Computed values

| compound | symmetry | case | functional | remark | result | observed |
|---|---|---|---|---|---|---|
| monoclinic CrF4In | No. 12 | at T = 300 K | r²SCAN+U+rVV10 | - | third- to second-order force ratio F_3/F_2 in percent at classical thermal displacements 19; percentage of the inverse lifetime of heat-carrying phonons due to four-phonon collisions 25; 100 × κ_C/(κ_P + κ_C) 16 | - |
| ZnInON | Pmc21 | - | DFT (r2SCAN) | - | √⟨u_a²⟩ of Zn at 298 K 0.081 angstrom; Zn rms displacement from equilibrium along b, ⟨u_b²⟩^(1/2), at 298 K 0.086 angstrom; r.m.s. amplitude of thermal vibration of Zn along the c-axis at T = 298 K 0.086 angstrom; √⟨u_a²⟩ of In at 298 K 0.076 angstrom; In rms displacement from equilibrium along b, ⟨u_b²⟩^(1/2), at 298 K 0.083 angstrom; r.m.s. amplitude of thermal vibration of In along the c-axis at T = 298 K 0.082 angstrom | - |
| triclinic Sc(C2H3O2)(OCN)F | No. 1 | - | hybrid DFT (HSE06) | - | calculated min. direct gap 5.88 eV; theoretical density 1.63 g/cc; decomposition energy ΔE_d (compound minus competing phases) 149 meV per atom | - |
| Ti3SnO8 | Immm | (001) surface, ending in 2 O over Ti3SnO4, from the bulk band edges | hybrid DFT (HSE06) | - | surface electron affinity (EA) 4.71 eV | - |
| Cmcm ScGe2(021) on Fm-3m CaS(100) | - | - | r²SCAN+rVV10 with HSE06 band edges | this method failed a lab check: a barrier's change between two metals on one substrate | electron barrier height 1.61 eV; hole barrier height 1.78 eV | - |
| hexagonal GeHfRu | No. 187 | - | DFT (r2SCAN) | - | mean atomic volume 16.5 Å³/atom | - |
| monoclinic GeLu2O5 | No. 14 | - | DFT (r2SCAN) | - | hole effective mass m_h* at 7° from the (001) normal 1.7 mₑ; m*_h,b 8.9 mₑ; hole effective mass m_h* at 7° from [100] 13 mₑ | - |
| orthorhombic BaH4Pt | No. 71 | - | MS2 | doubtful | harmonic average of the effective mass of holes over crystal directions 1.266 mₑ | - |
| monoclinic FeMn | No. 12 | - | DFT (r2SCAN) | - | avg. Bader vol. (Mn) 12.6 Å^3; avg. Bader vol. (Fe) 13.4 Å^3 | - |
| SiGe4C | P3m1 | - | PET-MAD-S 1.6 (machine-learned potential) | - | min. optical phonon freq. at Γ (imag. as negative) 66.38 cm⁻¹ | - |
| PtTeSe/MoSeS vdW heterojunction | - | - | r²SCAN+rVV10 with HSE06 band edges | - | conduction band offset E_c(PtTeSe) − E_c(MoSeS) -0.182 eV | - |
| RuOF3 | P212121 | - | DFT (r2SCAN) | - | K/G 1.03; speed of sound (longitudinal) 4.29 km s⁻¹; v_t 2.79 km s⁻¹; Debye sound velocity v_D 3.06 km s⁻¹; Debye temperature T_D 397 K; κ_min 1.0 W m-1 K-1 | - |
| MgPb2SSe2 | P3m1 | (11-20) surface, 4.1 Å film | SCAN+rVV10 | doubtful: it includes the strain energy of another functional's geometry | surface energy per unit area 0.31 J/m^2 | - |
| hexagonal Cu2S7U3 | No. 173 | - | DFT (r2SCAN) | - | opposite-spin valence band edge below the VBM 0.21 eV; fully spin-polarised energy range at the bottom of the conduction band 0.68 eV | - |
| orthorhombic B2O6PbZn2 | No. 56 | - | DFT (r2SCAN) | - | E_above_hull 4 meV per atom; cohesive energy per atom 5.24 eV per atom; theoretical density 5.13 g/cc; formation enthalpy with spin-orbit coupling -2.010 eV per atom | - |
| trigonal Ba2Cd6N6Sr | No. 162 | - | DFT (r2SCAN) | - | theoretical density 7.055 g/cc; mean nearest-neighbour distance 2.433 angstrom; a 6.702 angstrom; c 6.781 angstrom; Sr–neighbour distance averaged over the 6 closest atoms 2.811 angstrom; Ba–neighbour distance averaged over the 6 closest atoms 2.843 angstrom | - |
| 3R-tantalum disulphide | - | - | r²SCAN+rVV10 | - | elastic shear modulus 33.3 GPa; Young modulus 83.0 GPa; Poisson's coefficient ν 0.24; theoretical density 6.91 g/cc; K 37.8 GPa; elastic anisotropy (universal index) 6.6 | TaS2 (phase not stated): density 6.86 g/cm³ |
| Sn6AsSe3S2 | C2/m | - | r²SCAN+rVV10 | - | unscreened free-carrier plasma energy ħω_p 3.66 eV; minimum Drude plasma frequency over polarization directions 3.39 eV; energy of the lowest plasmon mode 15.89 eV; opaque-surface solar absorptance α_sol 43 %; luminous transmittance of a 10 nm thick film 10 %; hyperbolic window width 0.00 eV | - |
| HfPd5Zn | P4/mmm | - | DFT (r2SCAN) | - | formation energy from the elements -0.62 eV per atom | - |
| tetragonal bismuth zinc titanate (Bi2ZnTiO6) | No. 107 | - | r²SCAN+SOC | - | VB spin splitting 5 meV; valence-band spin-splitting strength α_v 0.16 eV Å; spin splitting of the conduction band 23 meV; k-linear conduction-band spin-splitting coefficient 0.49 eV Å | - |
| orthorhombic Ba3OSi | No. 74 | - | r²SCAN+rVV10 | - | theoretical density 4.99 g/cc | - |
| orthorhombic AgMgPd4 | No. 65 | - | DFT (r2SCAN) | - | perceptual lightness L* 82; colour parameter a* 0.00; b* 5; C* (CIELAB color) 5 | - |
| tetragonal GaIrNbRh | No. 119 | - | DFT (r2SCAN) | - | imaginary dielectric function ε_2 (interband only) at 0.5 eV 45; imaginary dielectric function ε_2 (interband only) at 0.75 eV 34; imaginary dielectric function ε_2 (interband only) at 1 eV 28; imaginary dielectric function ε_2 (interband only) at 1.25 eV 27; imaginary dielectric function ε_2 (interband only) at 1.5 eV 27; imaginary dielectric function ε_2 (interband only) at 2 eV 23 | - |
| tetragonal MgPt2SrTi | No. 119 | - | DFT (r2SCAN) | - | wavelength of the reflectance dip 400 nm; reflectance R(λ_dip) 35 % | - |